Computed values

compound & space group & theory & G0W0 electron inelastic mean free path at 5 eV [nm] \\
\hline
ScTe & #225 & G0W0@r²SCAN & 0.7 \\